| Compound | Symmetry | Functional | Result |
|---|---|---|---|
| Ti3Co2Cu | P4/mmm, No. 123 | r²SCAN | lowest optical-branch frequency at the BZ center (negative for an imaginary mode) 113.5 cm-1 |
| Sr2MgCu3Sn4 | P-4m2, No. 115 | r²SCAN | shear modulus G 29.0 GPa; Young's modulus 74.7 GPa; Poisson's ratio (μ) 0.29; density 6.16 g/cm^3; bulk modulus under hydrostatic loading 58.7 GPa; universal anisotropy index A^U 0.23 |
| Y2V2Co15 | R-3m, No. 166 | r²SCAN | Y 4d PDOS at E_F (states/eV/Y atom) 0.36; V 3d PDOS at E_F (states/eV/V atom) 0.82; Co 3d PDOS at E_F (states/eV/Co atom) 0.64 |
| Ge2WF8 | P-1 | r²SCAN+U+rVV10 | paramagnetic Curie temperature θ_p -1.6 K |